Computed values

Formula & Symmetry & Theory & Result \\
\hline
CaZn₃In & Cmme, #67 & DFT-r2SCAN & stiffness coefficient c55 32.2 GPa; stiffness coefficient c66 31.1 GPa \\
InGa₂As₃ & Cc, #9 & r²SCAN+rVV10 & stiffness coefficient c44 35.7 GPa; stiffness coefficient c55 35.0 GPa; stiffness coefficient c66 43.6 GPa; stiffness coefficient c15 11.9 GPa; stiffness coefficient c25 -11.4 GPa; stiffness coefficient c35 0.2 GPa \\